We ran r²SCAN+U+rVV10 shifted to the HSE06 gap on Na5CrCl8 (space group No. 65) and found that its direct optical absorption onset E_onset at 1 μm⁻¹ is 4.37 eV, its computed onset–gap separation (E_onset − E_gap) is 0.13 eV, its direct optical absorption onset E_onset at 10 μm⁻¹ is 4.81 eV, its direct optical absorption coefficient α at λ = 589 nm is 0.00 per μm and its ideal solar conversion efficiency of a 0.5 micron thick PV cell without phonon-assisted absorption is 0.0 %. When CaPbTi2O6 (space group No. 38) is calculated with r²SCAN shifted to the HSE06 gap, the direct optical absorption onset E_onset at 1 μm⁻¹ is 4.07 eV, the computed onset–gap separation (E_onset − E_gap) is 0.36 eV, the direct optical absorption onset E_onset at 10 μm⁻¹ is 4.55 eV, the direct optical absorption coefficient α at λ = 589 nm is 0.00 per μm and the ideal solar conversion efficiency of a 0.5 micron thick PV cell without phonon-assisted absorption is 0.1 %. When Na3HBrCl (space group No. 11) is calculated with r²SCAN+rVV10 shifted to the HSE06 gap, the direct optical absorption onset E_onset at 1 μm⁻¹ is 3.97 eV, the computed onset–gap separation (E_onset − E_gap) is 0.08 eV, the direct optical absorption onset E_onset at 10 μm⁻¹ is 5.96 eV, the direct optical absorption coefficient α at λ = 589 nm is 0.00 per μm and the ideal solar conversion efficiency of a 0.5 micron thick PV cell without phonon-assisted absorption is 0.0 %. When Rb2TbDyS4 (space group No. 10) is calculated with r²SCAN+rVV10 shifted to the HSE06 gap (remark: 4f levels left out), the direct optical absorption onset E_onset at 1 μm⁻¹ is 3.81 eV, the computed onset–gap separation (E_onset − E_gap) is 0.62 eV, the direct optical absorption onset E_onset at 10 μm⁻¹ is 3.88 eV, the direct optical absorption coefficient α at λ = 589 nm is 0.00 per μm and the ideal solar conversion efficiency of a 0.5 micron thick PV cell without phonon-assisted absorption is 0.2 %. When SrCaCdF6 (space group P-31c) is calculated with r²SCAN shifted to the HSE06 gap, the direct optical absorption onset E_onset at 1 μm⁻¹ is 7.68 eV, the computed onset–gap separation (E_onset − E_gap) is 0.51 eV, the direct optical absorption onset E_onset at 10 μm⁻¹ is 8.23 eV, the direct optical absorption coefficient α at λ = 589 nm is 0.00 per μm and the ideal solar conversion efficiency of a 0.5 micron thick PV cell without phonon-assisted absorption is 0.0 %. When K2AmF6 (space group No. 71) is calculated with r²SCAN shifted to the HSE06 gap, the direct optical absorption onset E_onset at 1 μm⁻¹ is 5.15 eV, the computed onset–gap separation (E_onset − E_gap) is 1.54 eV, the direct optical absorption onset E_onset at 10 μm⁻¹ is 5.94 eV, the direct optical absorption coefficient α at λ = 589 nm is 0.00 per μm and the ideal solar conversion efficiency of a 0.5 micron thick PV cell without phonon-assisted absorption is 0.0 %. When Al8SiO14 (space group No. 26) is calculated with r²SCAN shifted to the HSE06 gap, the direct optical absorption onset E_onset at 1 μm⁻¹ is 6.45 eV, the computed onset–gap separation (E_onset − E_gap) is 1.33 eV, the direct optical absorption onset E_onset at 10 μm⁻¹ is 7.66 eV, the direct optical absorption coefficient α at λ = 589 nm is 0.00 per μm and the ideal solar conversion efficiency of a 0.5 micron thick PV cell without phonon-assisted absorption is 0.0 %. We ran r²SCAN shifted to the HSE06 gap+SOC on Fr2PtH4 (space group No. 139) and found that its direct optical absorption onset E_onset at 1 μm⁻¹ is 3.09 eV, its computed onset–gap separation (E_onset − E_gap) is 0.15 eV, its direct optical absorption onset E_onset at 10 μm⁻¹ is 4.11 eV, its direct optical absorption coefficient α at λ = 589 nm is 0.00 per μm and its ideal solar conversion efficiency of a 0.5 micron thick PV cell without phonon-assisted absorption is 3.2 %. When CsPO2F2 (space group Pnma) is calculated with r²SCAN shifted to the HSE06 gap, the direct optical absorption onset E_onset at 1 μm⁻¹ is 7.99 eV, the computed onset–gap separation (E_onset − E_gap) is 0.74 eV, the direct optical absorption onset E_onset at 10 μm⁻¹ is 9.25 eV, the direct optical absorption coefficient α at λ = 589 nm is 0.00 per μm and the ideal solar conversion efficiency of a 0.5 micron thick PV cell without phonon-assisted absorption is 0.0 %. When C6H10F6N2Si (space group No. 13) is calculated with r²SCAN+rVV10 shifted to the HSE06 gap, the direct optical absorption onset E_onset at 1 μm⁻¹ is 5.48 eV, the computed onset–gap separation (E_onset − E_gap) is 0.02 eV, the direct optical absorption onset E_onset at 10 μm⁻¹ is 5.54 eV, the direct optical absorption coefficient α at λ = 589 nm is 0.00 per μm and the ideal solar conversion efficiency of a 0.5 micron thick PV cell without phonon-assisted absorption is 0.0 %. When NiSnF6 (space group R-3) is calculated with r²SCAN+U shifted to the HSE06 gap, the direct optical absorption onset E_onset at 1 μm⁻¹ is 6.06 eV, the computed onset–gap separation (E_onset − E_gap) is 0.64 eV, the direct optical absorption onset E_onset at 10 μm⁻¹ is 7.10 eV, the direct optical absorption coefficient α at λ = 589 nm is 0.00 per μm and the ideal solar conversion efficiency of a 0.5 micron thick PV cell without phonon-assisted absorption is 0.0 %. We ran r²SCAN shifted to the HSE06 gap on Cs3PO3S (space group P21/m) and found that its direct optical absorption onset E_onset at 1 μm⁻¹ is 5.28 eV, its computed onset–gap separation (E_onset − E_gap) is 0.25 eV, its direct optical absorption onset E_onset at 10 μm⁻¹ is 5.57 eV, its direct optical absorption coefficient α at λ = 589 nm is 0.00 per μm and its ideal solar conversion efficiency of a 0.5 micron thick PV cell without phonon-assisted absorption is 0.0 %. We ran r²SCAN+rVV10 shifted to the HSE06 gap on C6H6N2O3 (space group No. 2) and found that its direct optical absorption onset E_onset at 1 μm⁻¹ is 4.46 eV, its computed onset–gap separation (E_onset − E_gap) is 0.05 eV, its direct optical absorption onset E_onset at 10 μm⁻¹ is 4.50 eV, its direct optical absorption coefficient α at λ = 589 nm is 0.00 per μm and its ideal solar conversion efficiency of a 0.5 micron thick PV cell without phonon-assisted absorption is 0.0 %. When Ag3SnF7 (space group No. 8) is calculated with r²SCAN shifted to the HSE06 gap, the direct optical absorption onset E_onset at 1 μm⁻¹ is 3.39 eV, the computed onset–gap separation (E_onset − E_gap) is 0.51 eV, the direct optical absorption onset E_onset at 10 μm⁻¹ is 5.48 eV, the direct optical absorption coefficient α at λ = 589 nm is 0.00 per μm and the ideal solar conversion efficiency of a 0.5 micron thick PV cell without phonon-assisted absorption is 2.1 %. When Rb2TbHoO4 (space group No. 10) is calculated with r²SCAN shifted to the HSE06 gap (remark: 4f levels left out), the direct optical absorption onset E_onset at 1 μm⁻¹ is 5.22 eV, the computed onset–gap separation (E_onset − E_gap) is 0.18 eV, the direct optical absorption onset E_onset at 10 μm⁻¹ is 5.53 eV, the direct optical absorption coefficient α at λ = 589 nm is 0.00 per μm and the ideal solar conversion efficiency of a 0.5 micron thick PV cell without phonon-assisted absorption is 0.0 %. We ran r²SCAN+rVV10 shifted to the HSE06 gap on Rb2HgPaCl6 (space group No. 146) and found that its direct optical absorption onset E_onset at 1 μm⁻¹ is 4.81 eV, its computed onset–gap separation (E_onset − E_gap) is 1.36 eV, its direct optical absorption onset E_onset at 10 μm⁻¹ is 5.28 eV, its direct optical absorption coefficient α at λ = 589 nm is 0.00 per μm and its ideal solar conversion efficiency of a 0.5 micron thick PV cell without phonon-assisted absorption is 0.1 %. When CsSrYCl6 (space group No. 149) is calculated with r²SCAN+rVV10 shifted to the HSE06 gap, the direct optical absorption onset E_onset at 1 μm⁻¹ is 6.96 eV, the computed onset–gap separation (E_onset − E_gap) is 0.08 eV, the direct optical absorption onset E_onset at 10 μm⁻¹ is 7.06 eV, the direct optical absorption coefficient α at λ = 589 nm is 0.00 per μm and the ideal solar conversion efficiency of a 0.5 micron thick PV cell without phonon-assisted absorption is 0.0 %. When CsErVBr6 (space group No. 149) is calculated with r²SCAN+U+rVV10 shifted to the HSE06 gap (remark: 4f levels left out), the direct optical absorption onset E_onset at 1 μm⁻¹ is 4.29 eV, the computed onset–gap separation (E_onset − E_gap) is 0.11 eV, the direct optical absorption onset E_onset at 10 μm⁻¹ is 5.99 eV, the direct optical absorption coefficient α at λ = 589 nm is 0.00 per μm and the ideal solar conversion efficiency of a 0.5 micron thick PV cell without phonon-assisted absorption is 0.0 %. We ran r²SCAN shifted to the HSE06 gap on MgGeF6 (space group P312) and found that its direct optical absorption onset E_onset at 1 μm⁻¹ is 8.70 eV, its computed onset–gap separation (E_onset − E_gap) is 0.15 eV, its direct optical absorption onset E_onset at 10 μm⁻¹ is 9.11 eV, its direct optical absorption coefficient α at λ = 589 nm is 0.00 per μm and its ideal solar conversion efficiency of a 0.5 micron thick PV cell without phonon-assisted absorption is 0.0 %. We ran r²SCAN+rVV10 shifted to the HSE06 gap on C6H5O2N (space group No. 2) and found that its direct optical absorption onset E_onset at 1 μm⁻¹ is 4.35 eV, its computed onset–gap separation (E_onset − E_gap) is 0.02 eV, its direct optical absorption onset E_onset at 10 μm⁻¹ is 4.59 eV, its direct optical absorption coefficient α at λ = 589 nm is 0.00 per μm and its ideal solar conversion efficiency of a 0.5 micron thick PV cell without phonon-assisted absorption is 0.0 %. We ran r²SCAN shifted to the HSE06 gap on PbAl2O4 (space group Ama2) and found that its direct optical absorption onset E_onset at 1 μm⁻¹ is 5.27 eV, its computed onset–gap separation (E_onset − E_gap) is 0.01 eV, its direct optical absorption onset E_onset at 10 μm⁻¹ is 5.59 eV, its direct optical absorption coefficient α at λ = 589 nm is 0.00 per μm and its ideal solar conversion efficiency of a 0.5 micron thick PV cell without phonon-assisted absorption is 0.0 %. We ran r²SCAN+rVV10 shifted to the HSE06 gap on AgMn(IO3)3 (space group No. 2) and found that its direct optical absorption onset E_onset at 1 μm⁻¹ is 3.41 eV, its computed onset–gap separation (E_onset − E_gap) is 0.03 eV, its direct optical absorption onset E_onset at 10 μm⁻¹ is 3.93 eV, its direct optical absorption coefficient α at λ = 589 nm is 0.00 per μm and its ideal solar conversion efficiency of a 0.5 micron thick PV cell without phonon-assisted absorption is 1.6 %. When C11H17NO5 (space group No. 4) is calculated with r²SCAN+rVV10 shifted to the HSE06 gap, the direct optical absorption onset E_onset at 1 μm⁻¹ is 5.15 eV, the computed onset–gap separation (E_onset − E_gap) is 0.03 eV, the direct optical absorption onset E_onset at 10 μm⁻¹ is 7.50 eV, the direct optical absorption coefficient α at λ = 589 nm is 0.00 per μm and the ideal solar conversion efficiency of a 0.5 micron thick PV cell without phonon-assisted absorption is 0.0 %. When SrMnS2 (space group No. 14) is calculated with r²SCAN shifted to the HSE06 gap, the direct optical absorption onset E_onset at 1 μm⁻¹ is 3.50 eV, the computed onset–gap separation (E_onset − E_gap) is 0.27 eV, the direct optical absorption onset E_onset at 10 μm⁻¹ is 3.84 eV, the direct optical absorption coefficient α at λ = 589 nm is 0.00 per μm and the ideal solar conversion efficiency of a 0.5 micron thick PV cell without phonon-assisted absorption is 1.4 %. We ran r²SCAN shifted to the HSE06 gap on LiAc(CO3)2 (space group No. 15) and found that its direct optical absorption onset E_onset at 1 μm⁻¹ is 7.32 eV, its computed onset–gap separation (E_onset − E_gap) is 0.13 eV, its direct optical absorption onset E_onset at 10 μm⁻¹ is 8.37 eV, its direct optical absorption coefficient α at λ = 589 nm is 0.00 per μm and its ideal solar conversion efficiency of a 0.5 micron thick PV cell without phonon-assisted absorption is 0.0 %. When CuAlSe2 (space group No. 84) is calculated with r²SCAN+rVV10 shifted to the HSE06 gap, the direct optical absorption onset E_onset at 1 μm⁻¹ is 3.92 eV, the computed onset–gap separation (E_onset − E_gap) is 0.53 eV, the direct optical absorption onset E_onset at 10 μm⁻¹ is 4.20 eV, the direct optical absorption coefficient α at λ = 589 nm is 0.00 per μm and the ideal solar conversion efficiency of a 0.5 micron thick PV cell without phonon-assisted absorption is 0.1 %. When Ba2PbWO6 (space group No. 12) is calculated with r²SCAN shifted to the HSE06 gap, the direct optical absorption onset E_onset at 1 μm⁻¹ is 3.05 eV, the computed onset–gap separation (E_onset − E_gap) is 0.11 eV, the direct optical absorption onset E_onset at 10 μm⁻¹ is 3.55 eV, the direct optical absorption coefficient α at λ = 589 nm is 0.00 per μm and the ideal solar conversion efficiency of a 0.5 micron thick PV cell without phonon-assisted absorption is 3.9 %. When WO3 (space group P212121) is calculated with r²SCAN shifted to the HSE06 gap, the direct optical absorption onset E_onset at 1 μm⁻¹ is 3.67 eV, the computed onset–gap separation (E_onset − E_gap) is 0.56 eV, the direct optical absorption onset E_onset at 10 μm⁻¹ is 4.11 eV, the direct optical absorption coefficient α at λ = 589 nm is 0.00 per μm and the ideal solar conversion efficiency of a 0.5 micron thick PV cell without phonon-assisted absorption is 0.9 %. When TaOF3 (space group Cmcm) is calculated with r²SCAN+rVV10 shifted to the HSE06 gap, the direct optical absorption onset E_onset at 1 μm⁻¹ is 4.85 eV, the computed onset–gap separation (E_onset − E_gap) is 0.00 eV, the direct optical absorption coefficient α at λ = 589 nm is 0.00 per μm and the ideal solar conversion efficiency of a 0.5 micron thick PV cell without phonon-assisted absorption is 0.0 %. We ran r²SCAN shifted to the HSE06 gap on CsSr4(BO3)3 (space group No. 40) and found that its direct optical absorption onset E_onset at 1 μm⁻¹ is 6.91 eV, its computed onset–gap separation (E_onset − E_gap) is 0.57 eV, its direct optical absorption onset E_onset at 10 μm⁻¹ is 7.37 eV, its direct optical absorption coefficient α at λ = 589 nm is 0.00 per μm and its ideal solar conversion efficiency of a 0.5 micron thick PV cell without phonon-assisted absorption is 0.0 %. When Ca2P2O7 (space group No. 12) is calculated with r²SCAN shifted to the HSE06 gap, the direct optical absorption onset E_onset at 1 μm⁻¹ is 7.83 eV, the computed onset–gap separation (E_onset − E_gap) is 0.66 eV, the direct optical absorption onset E_onset at 10 μm⁻¹ is 8.67 eV, the direct optical absorption coefficient α at λ = 589 nm is 0.00 per μm and the ideal solar conversion efficiency of a 0.5 micron thick PV cell without phonon-assisted absorption is 0.0 %. We ran r²SCAN shifted to the HSE06 gap on Cs2(AsF6)F2 (space group No. 12) and found that its direct optical absorption onset E_onset at 1 μm⁻¹ is 4.50 eV, its computed onset–gap separation (E_onset − E_gap) is 0.11 eV, its direct optical absorption onset E_onset at 10 μm⁻¹ is 5.08 eV, its direct optical absorption coefficient α at λ = 589 nm is 0.00 per μm and its ideal solar conversion efficiency of a 0.5 micron thick PV cell without phonon-assisted absorption is 0.0 %.